compound & symmetry & theory & result \\
\hline
tetragonal Zr₂AgSi & P4/n & r²SCAN & unit-cell volume 775.6 Å³; number of atoms in the cell 40 \\
IrCo6Ni5 & Cmmm & PET-OMat-S (machine-learned potential) & unit-cell volume 269.0 Å³; number of atoms in the cell 24; volume per atom 11.21 Å³ \\
zircon TbVO₄ & - & BEEF-vdW & unit-cell volume (24 atoms) 334.6 Å³ \\
zinc-blende AgBr & - & DFT-LDA & unit-cell volume 217.7 Å³; number of formula units Z 4 \\
cubic IrBe & Pm3̄m & GGA-PBE & unit-cell volume 21.94 Å³; number of formula units Z 1; volume per atom 10.97 Å³ \\
cubic Co₆NiPt & Fm3̄m & r²SCAN & unit-cell volume 368.6 Å³; number of formula units Z 4; volume per atom 11.52 Å³ \\
monoclinic CaCdBi₂S₄Br₂ & C2/m & r2SCAN+rVV10 & unit-cell volume (Z = 2) 517.4 Å³ \\
tetragonal BaSrMgS₂I₂ & I4mm & MACE-MPA-0 (machine-learned potential) & unit-cell volume (Z = 2) 438.8 Å³ \\
wurtzite ZnO & P6₃mc & PET-MAD-S 1.6 (machine-learned potential) & unit-cell volume 47.20 Å³; number of atoms in the cell 4 \\
tetragonal Zr₂MoPd & P4/mmm & revTPSS & unit-cell volume 72.76 Å³; number of formula units Z 1; volume per atom 18.19 Å³ \\
monoclinic SnSSe & P2₁/m & MACE-MPA-0+D3(BJ) (machine-learned potential) & unit-cell volume (6 atoms) 143.0 Å³ \\
tetragonal SrBe₂PAs & I4mm & GGA-PBEsol & unit-cell volume (10 atoms) 172.0 Å³ \\
monoclinic Li₅ThO₅ & C2/m & r²SCAN & unit-cell volume 266.2 Å³; number of formula units Z 2 \\
tetragonal ZnSnSb₂ & I4̄2d & r²SCAN & unit-cell volume 505.1 Å³; number of formula units Z 4 \\
face-centered cubic Ru & - & GFN1-xTB (tight binding) & unit-cell volume 56.13 Å³; number of atoms in the cell 4 \\
orthorhombic SeOF₂ & Pca2₁ & HSE06+D3(BJ) & unit-cell volume (16 atoms) 258.2 Å³; volume per atom 16.14 Å³ \\
rhombohedral Bi₂MgTe₄ & R3̄m & r2SCAN+rVV10 & unit-cell volume (hexagonal axes) 684.2 Å³; number of formula units Z 3 \\
orthorhombic RuTa₂NbO₈ & Cmmm & GGA-PBEsol & unit-cell volume (Z = 2) 273.3 Å³; volume per atom 11.39 Å³ \\
B2 CeMg & Pm-3m & PET-OMat-S (machine-learned potential) & unit-cell volume (Z = 1) 55.97 Å³ \\
orthorhombic ZrRhPdPt & Pmmm & BEEF-vdW & unit-cell volume (4 atoms) 65.33 Å³ \\
trigonal NbPtSe₂Te₂ & P3̄m1 & r2SCAN+rVV10 & unit-cell volume 146.3 Å³; number of formula units Z 1 \\
LiTi₂O₄ spinel & - & GFN1-xTB (tight binding) & unit-cell volume 449.8 Å³; number of atoms in the cell 56; volume per atom 8.033 Å³ \\
monoclinic Mg₂ZnO₃ & C2/m & rigid-ion Morse (force field) & unit-cell volume (Z = 4) 224.8 Å³ \\
trigonal NaAg₂TlSe₂ & P3̄m1 & r²SCAN & unit-cell volume (6 atoms) 145.9 Å³; volume per atom 24.32 Å³ \\
InAl5Sb6 & C222 & GGA-PBEsol & unit-cell volume (24 atoms) 719.8 Å³ \\
orthorhombic Pd₂GeSi & Pmc2₁ & PET-MAD-S 1.6 (machine-learned potential) & unit-cell volume 124.0 Å³; number of atoms in the cell 8 \\
tetragonal Sr₂GaNbO₆ & I4/m & r2SCANh & unit-cell volume 243.2 Å³; number of atoms in the cell 20 \\
orthorhombic EuPdZnAl₂ & Fmm2 & r²SCAN & unit-cell volume 391.2 Å³; number of atoms in the cell 20; volume per atom 19.56 Å³ \\
trigonal RhPt₂Ni & P3m1 & GGA-PBEsol & unit-cell volume 55.05 Å³; number of atoms in the cell 4 \\
WIn2OF5 & I4mm & GGA-PBEsol & unit-cell volume 326.0 Å³; number of formula units Z 2 \\
orthorhombic Fe₃Pd₂Ni & Imma & GGA-PBEsol & unit-cell volume (24 atoms) 298.2 Å³; volume per atom 12.43 Å³ \\
monoclinic Cd₂MgZnSTe₃ & Cm & r²SCAN & unit-cell volume 977.4 Å³; number of formula units Z 4 \\